First-principles data

We ran PET-OMat-S (machine-learned potential) on vanadium copper nitride (V3CuN) (space group No. 221) and found that its lowest optical phonon at the zone centre (negative if imaginary) is 165.3 cm⁻¹.
When RbSnInBr4Cl2 (space group No. 5) is calculated with PET-MAD-S 1.6 (machine-learned potential), the volume is 37.3 Å³/atom.